Within DFT (r2SCAN), Co8NiPt (P3m1) (remark: doubtful: it includes the strain energy of another functional's geometry) is found to have a ΔEf of 0.01 eV per atom.
Within DFT (r2SCAN), Sr2Rh2Ga3 (C2/m) is found to have a DOS(EF) of 0.38 per eV per atom.
Within r2SCAN+rVV10, a La2BiO2(101)/Nb2O5(001) junction is found to have a shortest interatomic distance across the interface of 1.95 Å and an interfacial dipole shift of -3.24 eV.
FeGeF4 (#15) was studied in r2SCAN+U+rVV10, where its ΔE_hull equals 131 meV atom⁻¹ and its crystallographic density Dx equals 4.08 g/cm³.
Rb2AgVS4 (#70) was studied in r2SCAN with spin–orbit coupling, where its Sa (undoped, 900 K) equals 842 uV/K.
Within r2SCAN+rVV10 with HSE06 band edges, Pnma BaH2(011) on Ia-3 La2O3(110) is found to have a valence band lineup (film measured from the substrate) of 0.81 eV.
Within PET-OMAD-S (machine-learned potential), Zn4S3Te (#160) is found to have an average volume per atom of 21.3 Å³/atom.
FeNiP (#189) was studied in DFT (r2SCAN), where its Fe-3d N(EF) per eV per Fe atom equals 0.80, its Ni-3d N(EF) per eV per Ni atom equals 0.39 and its P-3p N(EF) per eV per P atom equals 0.17.